DFT results

Crystal  Symmetry  Case  Theory  p-type PF_max (averaged over directions, model fitted to full electron-phonon matrix elements) [μW/(cm K²)]
rubidium platinum selenide (Rb$_2$PtSe$_2$)  Immm, #71  carriers: holes  a model fitted to full electron-phonon transport (PBEsol, on bands fitted to HSE06's, with spin-orbit coupling)  6.4